DFT results

| Formula | Symmetry | Functional | Remark | Total magnetic moment per formula unit [μB] |
|---|---|---|---|---|
| V6ReSi | Pm-3 | r2SCAN | - | 0.00 |
| KNa4Cl5 | C2/m | r²SCAN+rVV10 | - | 0.00 |
| Ba2NiSeO6 | Fm-3m | GAM | not the ground state | 2.00 |
| LaAlSi | I4_1md | r2SCAN | - | 0.00 |
| FeWN2 | P6_3/mmc | r2SCAN | - | 0.00 |
| Ag2PtBr6 | R-3 | r²SCAN+rVV10 | - | 0.00 |
| Cs5H4 | P-3m1 | r2SCAN | - | 0.00 |
| YIr3P | I4mm | r2SCAN | - | 0.00 |
| Cs2W3Mo3Te3Se3 | P-6 | vdW-DF-cx | - | 0.00 |
| MgZrIrMn | F-43m | AM05 | another spin order may be lower | 3.41 |
| NiMn2N2 | C2/m | r2SCAN | - | 0.00 |
| GdAgSe2 | I4_1md | PBEsol | other calculations of this phase find no net moment | 7.0 |
| strontium bromoiodide | Pnma | HSE06+D3 | - | 0.00 |
| Al4Ge3 | R-3m | r2SCAN | - | 0.00 |
| CaPtGe2 | Immm | r2SCAN | - | 0.00 |
| Ti3SiC4 | Immm | r2SCAN | - | 0.00 |